First-principles data

formula & space group & method & remark & result \\
\hline
monoclinic ScTaO$_3$S & P2/c & r²SCAN+rVV10 & - & volume of the unit cell 639.8 Å³; number of atoms in the cell 48 \\
trigonal BaSr$_2$O$_3$ & P-3m1 & r²SCAN+rVV10 & - & unit-cell volume (6 atoms) 109.5 Å³ \\
monoclinic Zr$_2$TiTe$_4$ & C2/m & r²SCAN+rVV10 & - & conventional cell volume (14 atoms) 369.2 Å³ \\
tetragonal Co$_3$NiPt$_4$ & I4/mmm & r2SCAN meta-GGA & - & unit cell volume (Z = 2) 213.0 Å³ \\
NiZnAs & Pnma & r2SCAN meta-GGA & - & unit cell volume 174.0 Å³; number of atoms in the cell 12 \\
hexagonal BaFe$_4$O$_7$ & P6$_3$/m & rigid-ion Morse (force field) & not the ground state & unit cell volume (24 atoms) 311.3 Å³ \\
cubic MnCo$_3$ & Pm-3m & DFT (PBEsol) & - & cell volume 40.65 Å³; number of formula units Z 1; volume per atom 10.16 Å³ \\
trigonal AgCuSn$_2$ & P3m1 & DFT (PBE) & - & unit cell volume 258.4 Å³; number of formula units Z 3 \\